With r²SCAN+rVV10, we obtain for the monoclinic C7H3NO4Pb (100) surface (space group P2_1/c) (outermost layer a half-occupied layer of H, subsurface H, from the bulk band edges) a surface electron affinity of 2.36 eV. Calculations on the monoclinic SbSe2 (31-2) surface (space group C2/m) (outermost layer Se, subsurface Se, Se and SbSe, from the bulk band edges) with DFT-HSE06 yield a surface electron affinity of 4.00 eV. With DFT-HSE06, we obtain for the triclinic SrCaYBiO6 (001) surface (space group P-1) (outermost layer 2 O, subsurface YBi, from the bulk band edges) a surface electron affinity of 2.84 eV. Calculations on the triclinic C20H28CoNa2O26 (111) surface (space group P-1) (outermost layer HO3, subsurface CH5O, from the bulk band edges) with DFT-HSE06 yield a surface electron affinity of 3.79 eV. With DFT-HSE06, we obtain for the (010) surface of Ca2AlTaO6 (space group P21/c) (ending in half a plane of O over half a plane of O, Ca, O, AlTa, O, Ca and 2 O, from the bulk band edges) a surface electron affinity of 2.68 eV. Calculations on the (100) surface of K4OBr2 (space group I4/mmm) (12.8 Å film) with r²SCAN+D4 yield a surface electron affinity of 1.23 eV. Calculations on the (101) surface of TlBF4 (space group Pnma) (ending in Tl over 2 F, from the bulk band edges) with DFT-r2SCAN yield a surface electron affinity of 1.41 eV. Calculations on the tetragonal BaHgAsF (100) surface (space group P4/nmm) (8.9 Å slab) with PBEsol+D3(BJ) yield a surface electron affinity of 2.42 eV. With DFT-HSE06, we obtain for the orthorhombic Ba2SrO3 (001) surface (space group Immm) (outermost layer Ba, subsurface O, from the bulk band edges) a surface electron affinity of 0.01 eV. Calculations on the orthorhombic TiSnS4 (110) surface (space group Imma) (10.0 Å slab) with DFT-r2SCAN yield a surface electron affinity of 5.35 eV. With DFT-HSE06, we obtain for the stannite-type CuZn2InS4 (101) surface (outermost layer a half-occupied layer of Cu, subsurface S, from the bulk band edges) a surface electron affinity of 4.14 eV. Calculations on the monoclinic Al2Te5 (10-1) surface (space group C2/m) (outermost layer a half-occupied layer of Te, subsurface Te and Te, from the bulk band edges) with r²SCAN+rVV10 yield a surface electron affinity of 3.74 eV. With r²SCAN+D4, we obtain for the rhombohedral BaSrTe2 (11-20) surface (space group R3m) (4.7 Å slab) a surface electron affinity of 2.07 eV. Calculations on the tetragonal BST 50/50 (110) surface (space group I4mm) (outermost layer Ti2O4, subsurface BaSrO2, from the bulk band edges) with DFT-HSE06 yield a surface electron affinity of 3.91 eV. With vdW-DF3-opt2, we obtain for the (10-10) surface of ZnPbF6 (space group R-3) (4.6 Å film) a surface electron affinity of 8.38 eV. With DFT-r2SCAN, we obtain for the (100) surface of InGa3AlP5 (space group Imm2) (5.9 Å film) a surface electron affinity of 4.96 eV.